Task: estimate the r2SCAN+D3(BJ) result for HfSnTiSe6 in Cm (remark: doubtful: the cell and its end members may not have kept one structure).
Answer: energy of mixing ΔE_mix (reference states: Hf2TiSe6 and Sn2TiSe6, both in space group C2/m) 9.937 meV per atom